Calculated properties

* Ti7O9 [C2/m]: DFT-r2SCAN unit cell volume 325.4 Å³, number of atoms in the cell 32
* Rb4RhO4 (rubidium rhodium oxide) [No. 12]: DFT (LDA) unit cell volume (18 atoms) 348.5 Å³, volume per atom 19.36 Å³
* S2 Se2 Sn1 V1 [No. 156]: PBE+D3(BJ) unit cell volume 128.4 Å³, number of atoms in the cell 6
* As1 Ge1 Nb1 [No. 129]: DFT-r2SCAN unit cell volume 102.1 Å³, number of formula units Z 2
* SrIn2UCl8 [Pmmm]: r2SCAN+rVV10 unit cell volume (Z = 1) 342.7 Å³
* Al1 As1 Ga1 In2 N3 [No. 6]: DFT (LDA) unit cell volume (Z = 1) 121.6 Å³
* Ba3Zr2SnO9 (barium zirconium tin oxide) [No. 164]: rSCAN unit cell volume 218.2 Å³, number of atoms in the cell 15, volume per atom 14.54 Å³
* F1 Fe1 O1 [No. 11]: r2SCAN+U+rVV10 unit cell volume (6 atoms) 60.90 Å³